Within PBEsol, rock-salt columbium carbide [Fm-3m] is found to have an electron-phonon coupling strength λ of 0.797 and an electron mean free path at 300 K of 4.130 nm. When NbC (Fm-3m) is measured, the electron–phonon coupling constant is 0.7 (NaCl type, by McMillan's formula, derived from measured Tc and Debye temperature).

TiWAl6 [Cmmm] was studied in PBEsol, where its lowest optical phonon frequency at Γ (imaginary shown as negative) equals 145.7 cm⁻¹.

PbGaSnH [P3m1] was studied in MACE-MPA-0 (machine-learned potential), where its lowest optical phonon frequency at Γ (imaginary shown as negative) equals -45.03 cm⁻¹.

the Ca-Au-Zn compound CaAu4Zn2 [I4/mmm] was studied in r²SCAN, where its ρ equals 12.46 g/cm3, its decomposition energy (negative if stable) equals -4 meV atom⁻¹, its cohesive energy of the solid equals 3.17 eV atom⁻¹ and its electronic DOS g(E_F) equals 0.29 per eV per atom.

Nb2CN [R-3m] was studied in r²SCAN, where its logarithmic average phonon frequency ω_log in r2SCAN equals 23.4 meV, its λ_L (clean limit, r2SCAN) equals 39 nm, its clean-limit coherence length (r2SCAN) equals 67 nm, its r2SCAN superconducting gap anisotropy on the Fermi surface equals 23 % and its λ_ep⟨(ħω)²⟩ with the r²SCAN functional equals 874 meV².

Within r2SCAN+rVV10, LiBe2O2 [R-3m] is found to have an enthalpy of formation of -2.14 eV atom⁻¹.

Within LDA, the Ti-W compound TiW2 [P-3m1] is found to have an enthalpy of formation of -0.10 eV atom⁻¹.

Within r²SCAN, Ca5Ni2O8 [Immm] is found to have a volume of 12.9 Å3/atom.